Calculated properties

Crystal	Symmetry	System	Theory	Remark	Result
Li₂CaSnF₈	#82	-	r²SCAN	-	calculated bandgap energy 5.78 eV
Ba₃Nb₂O₇	#139	-	r²SCAN	-	average linear thermal expansivity at T = 300 K 8.7 ×10⁻⁶ K⁻¹; average linear thermal expansion coefficient between 300 and 1000 K 9.9 ×10⁻⁶ K⁻¹; fully quasi-harmonic thermal expansion coefficient at 300 K 9.2 ×10⁻⁶ K⁻¹; electronic thermal expansion coefficient αel 0.1 ×10⁻⁶ K⁻¹; Gruneisen constant at 300 K 1.55; isochoric temperature derivative of pressure at 300 K 3.6 MPa/K
Tl₂ErYS₄	#10	-	r2SCAN+rVV10	4f levels left out	convex hull distance ΔE_hull 0.0 meV per atom; density ρ 6.47 g/cm³; ΔHf (incl. SOC) -1.704 eV per atom
PtRhTe4	P2/m	-	r2SCAN+rVV10	-	interband contribution to ε2 at 3 eV 12; interband contribution to ε2 at 5 eV 5.9
SrCa₂Te₃	#164	-	GGA-PBEsol	-	average volume per atom 32.8 A^3/atom
AgTiMoO₆	#1	-	r²SCAN	-	principal EFG component Vzz at the Ag site -10.5 ×10²¹ V/m²; ηQ(Ag) 0.15; principal EFG component Vzz at the Ti site 3.56 ×10²¹ V/m²; ηQ(Ti) 0.40; Ti NQCC (absolute value) 21.3 MHz; position of the highest-frequency peak in the titanium NQR spectrum 4.48 MHz
TiFeCoGa	#216	-	r²SCAN	-	bulk modulus K 214 GPa
La₃TiO₆	#36	-	r2SCAN+U	-	300 K effective density of valence-band states NV 1.5e+21 cm^-3; spacing between the uppermost valence band and the next one of like spin 0.00 eV
Ca₂Bi₃	#71	-	r2SCAN+rVV10	-	D(EF) with spin-orbit interaction 0.47 per eV per atom
Ba₂CuCl₆	#14	-	HSE	-	calculated bandgap energy 2.88 eV
Mg2ScSn	P4/mmm	at 4 GPa	HISS	-	lowest optical phonon frequency at Γ (imaginary shown as negative) 160.6 cm-1
MnCu4	I4/m	-	r²SCAN	-	position of the reflectivity dip 420 nm; reflectance at the dip 52 %